DFT results

formula  symmetry  functional  result
WFe₂Cu₂S₅  No. 1  r²SCAN+rVV10  unit cell volume 683.6 Å³; number of atoms in the cell 40
SiPb  No. 119  r2SCAN meta-GGA  cell volume 96.80 Å³; number of formula units Z 2